[r2SCAN meta-GGA] YAlSi (P63/mmc): conventional cell volume = 241.1 Å³, number of atoms in the cell = 12
[BLYP] tetragonal NiRuSi2 (P4mm): conventional cell volume (Z = 1) = 53.37 Å³
[r2SCAN meta-GGA] triclinic CdHg2O6Se (P-1): conventional cell volume (20 atoms) = 311.0 Å³
[EAM (force field)] hexagonal Cu3Pd5 (P6_3/mcm): conventional cell volume (Z = 2) = 224.6 Å³
[SOGGA] orthorhombic Ag2AuCu3In3Y3 (Imm2): conventional cell volume (Z = 2) = 451.7 Å³
[PET-OMat-S (machine-learned potential)] orthorhombic CoCu2In2Ni3 (Fmmm): conventional cell volume = 425.6 Å³, number of formula units Z = 4, volume per atom = 13.30 Å³
[revPBE] cubic AgAlCu2 (F-43m): conventional cell volume = 232.3 Å³, number of formula units Z = 4
[DFT-LDA] monoclinic Br2Mn (C2/m): conventional cell volume = 146.7 Å³, number of formula units Z = 2